First-principles data

Sc2MnAl3 (P63/mmc) | DFT-r2SCAN | mean Bader charge (Sc) 1.39 e | mean Bader charge (Mn) -1.13 e | mean Bader charge (Al) -0.55 e